Computed values

Formula	Method	Remark	Result
crystalline Mo3HfN4 on top of a-Al2O3, with 4.5 O/nm² at the interface	r2SCAN	a learned potential made the glass; this method failed its lab check	Φm,eff 5.460 eV
Mg3Si on amorphous HfSiO4	r2SCAN	a learned potential made the glass; this method failed a lab check: effective work function on HfO₂	Φm,eff 3.57 eV
crystalline Pt3Cd on amorphous HfSiO4 with 7 O/nm² between them	r2SCAN	a learned potential made the glass; this method failed its lab check	Φm,eff 6.086 eV
W3Co on top of a-HfSiO4	r2SCAN	a learned potential made the glass; this method failed a lab check: effective work function on HfO₂	Φm,eff 4.24 eV
largely disordered Zr3V on top of a-HfO2, with 4.5 O/nm² at the interface	r2SCAN	a learned potential made the glass; this method failed its lab check	Φm,eff 3.469 eV
MnSi3 on top of a-Al2O3	r2SCAN	a learned potential made the glass; this method failed a lab check: effective work function on HfO₂	Φm,eff 4.10 eV
NbPt on top of a-SiO2	r2SCAN	a learned potential made the glass	Φm,eff 4.26 eV; metal work function after separation from the dielectric 4.27 eV; unrelaxed work of separation 1.18 J m-2
crystalline Rh on top of a-HfO2, with 2 O/nm² at the interface	r2SCAN	a learned potential made the glass; this method failed its lab check	Φm,eff 5.124 eV
largely disordered Be3Hf on amorphous ZrO2 with 7 O/nm² between them	r2SCAN	a learned potential made the glass; this method failed its lab check	Φm,eff 3.481 eV